Formula  Space group  Case  Method  Result
As2PSeY4  No. 10  -  DFT-r2SCAN  absorption cross section per unit volume of a small sphere in water from 400 to 700 nm 9.6 μm²/μm³; absorption cross section per unit volume of a small sphere in water from 700 to 1350 nm 14 μm²/μm³
O6SeTe  No. 148  1/1 SL  PET-MAD-S 1.6 (machine-learned potential)  lattice thermal conductivity at room temperature, averaged over x, y and z 55.63 W/(m·K); lattice thermal conductivity perpendicular to the c axis at room temperature 50.05 W/(m·K); c-axis phonon thermal conductivity κph at room temperature 66.81 W/(m·K); mean κ_lat of the monoisotopic crystal at room temperature 57.52 W/(m·K)
La6PdZn2  P-62m  -  DFT-r2SCAN  principal EFG component Vzz at the Pd site 11.4 ×10²¹ V/m²; Pd quadrupolar asymmetry parameter ηQ 0.00; Pd quadrupolar coupling magnitude 182 MHz; position of the highest-frequency peak in the palladium NQR spectrum 54.5 MHz; principal EFG component Vzz at the Zn site 3.90 ×10²¹ V/m²; Zn quadrupolar asymmetry parameter ηQ 0.00
Cu3MgY3  No. 63  -  DFT-r2SCAN  ε1 at 633 nm -12; ε2 at 633 nm 12
BaCm2F8  C2/m  -  DFT-r2SCAN  average Ba Bader charge 1.76 e; Bader partial charge averaged over Cm sites 2.34 e; average F Bader charge -0.80 e
CdLiPtTa  No. 216  -  PET-OMat-S (machine-learned potential)  lowest Γ-point phonon frequency excluding acoustic modes (imaginary reported as negative) 132.4 cm^-1
CaFeNbO7Zr  No. 15  -  r²SCAN+U  effective mass of electrons 17.00 m_e
As2Rh  No. 14  Sn substitutional on As, Wyck. 4e, frac. coords 0.34 0.63 0.13, defect's lowest-energy growth limit  r²SCAN with HSE06 band edges  formation energy in the 0 charge state with the Fermi level at the valence band maximum 0.82 eV; formation energy in the -1 charge state with the Fermi level at the valence band maximum 0.83 eV